Computed values

Calculations on lepidocrocite (FeO2H) (Cmcm) with r2SCAN yield a volume of the unit cell (16 atoms) of 139.2 Å³.
With r2SCAN, we obtain for rhombohedral LiO3Br (R3m) a volume of the unit cell (hexagonal axes) of 242.2 Å³, a number of atoms in the cell of 15 and a volume per atom of 16.15 Å³.
With PET-MAD-S 1.6 (machine-learned potential), we obtain for orthorhombic nickel germanide (Pmmn) a volume of the unit cell (4 atoms) of 52.13 Å³.
Calculations on monoclinic Sc6P3TeSe2 (C2/m) with vdW-DF3-opt1 yield a volume of the unit cell (24 atoms) of 475.8 Å³.